Computed values

| compound | symmetry | case | theory | remark | result |
|---|---|---|---|---|---|
| SrZrGeO5 | C2/c, No. 15 | holes | r2SCAN + spin-orbit coupling | - | maximum PF/τ at 300 K 33 ×10¹⁰ W/(m K² s); maximum PF/τ at 600 K 39 ×10¹⁰ W/(m K² s); maximum PF/τ at 900 K 39 ×10¹⁰ W/(m K² s) |
| Hf2VC3 | Immm, No. 71 | - | DFT (r2SCAN) | - | compression modulus 258 GPa |
| Rb3KAg2Sb2 | Pm, No. 6 | - | r2SCAN+rVV10 | - | B/G ratio 2.29; speed of longitudinal sound waves 2.66 km s⁻¹; shear wave velocity 1.40 km s⁻¹; average sound velocity 1.56 km s⁻¹; θ_Debye 141 K; theoretical minimum κL 0.28 W/(m·K) |
| CuCo2O4 | I41/amd, No. 141 | - | r2SCAN+U shifted to the HSE06 gap | - | refractive index n (λ → ∞) 2.46; high-frequency relative permittivity 6.06; refractive index at 589 nm 2.63; long-wavelength birefringence 0.039; birefringence value (Δn) at λ = 589 nm 0.052; direct-transition absorption onset at α = 1 × 10⁴ cm⁻¹ 2.61 eV |
| silicon zirconium oxynitride glass (Zr/(Si+Zr) = 0.07, N/(N+O) = 0.62) | - | - | r2SCAN+rVV10 | a learned potential made the glass | harmonic lattice specific heat CV at 100 K 0.181 J g⁻¹ K⁻¹; harmonic lattice specific heat CV at 150 K 0.322 J g⁻¹ K⁻¹; harmonic lattice specific heat CV at 200 K 0.450 J g⁻¹ K⁻¹; harmonic lattice specific heat CV at 250 K 0.561 J g⁻¹ K⁻¹; harmonic lattice specific heat CV at 300 K 0.655 J g⁻¹ K⁻¹; harmonic lattice specific heat CV at 400 K 0.796 J g⁻¹ K⁻¹ |
| Ag2InAlTe4 | I-4, No. 82 | - | r2SCAN+rVV10 | - | pressure shift rate of the highest-frequency vibrational mode 8.6 cm-1/GPa; mode gamma of the highest-energy phonon 1.33; minimum Grüneisen coefficient of vibrational modes with wavenumbers of at least 50 cm-1 -0.8; B 47 GPa |
| SrGe(AsO4)2 | C2/m, No. 12 | - | DFT (r2SCAN) | - | DOS effective mass md* of the conduction band 0.46 m_e; effective density of states at the conduction band edge at 300 K 8e+18 cm⁻³; gap to the next-higher conduction band 2.11 eV; effective mass of a hole (m*h) 2.2 m_e; density of states effective mass of holes 3.6 m_e; effective density of states in the valence band at 300 K 1.7e+20 cm⁻³ |
| SmFe2C2 | I4/mmm, No. 139 | -1.5% (100) biaxial strain | v2-sregTM | - | magnetic moment per atom 1.0 μ_B/atom |